Crystal; Space group; Theory; ε1 at 633 nm; Optical dielectric constant (imaginary part, 633 nm)
La2YPd4Sn3 intermetallic; P-4m2, No. 115; r2SCAN; -2.0; 12
magnesium tin sulfide Mg2SnS; R-3m, No. 166; r2SCAN; -2.1; 8.8
Sc2GaAl intermetallic; Pmma, No. 51; r2SCAN; -2.4; 29
gold gallium antimonide Au2GaSb; R3m, No. 160; r2SCAN; -22; 24